Simulation summary

According to r²SCAN, BaAg2SiSeS3 (Cm) has a S_vib(50 K) of 60.8 J/(mol K), a S_vib(100 K) of 132.8 J/(mol K), a S_vib(200 K) of 236.0 J/(mol K), a S_vib(298 K) of 305.6 J/(mol K), a S_vib(600 K) of 438.4 J/(mol K) and a S_vib(1000 K) of 538.4 J/(mol K).

At the r²SCAN level, AcAl2 (P6/mmm) shows an energy above the ground-state hull of 0.0 meV/atom, a cohesive energy per atom of 4.04 eV/atom, a DOS(EF) of 0.53 per eV per atom, a bare linear specific-heat coefficient γb of 3.75 mJ/(mol K²), a ρ of 5.54 g/cm^3 and an E_form (SOC) of -0.470 eV/atom.

At the r2SCAN, quasi-harmonic to first order, at constant pressure, with the electrons' part, if any level, monoclinic CaCu2Si (No. 14) shows a r2SCAN-calculated heat capacity Cp at room temperature of 95.6 J/(mol K).

According to PBEsol+DMFT, MnFeGe2 (Cmmm) has a Sommerfeld coefficient γ of 14.928 mJ/(mol K²).